| compound | space group | case | theory | defect formation enthalpy ΔH<sub>f</sub> [eV] |
|---|---|---|---|---|
| C<sub>16</sub>H<sub>12</sub>Ag<sub>2</sub>N<sub>8</sub> | P-1 | Vac<sub>Ag</sub><sup>0</sup>, Ag-rich | r2SCAN+rVV10 | 1.6 |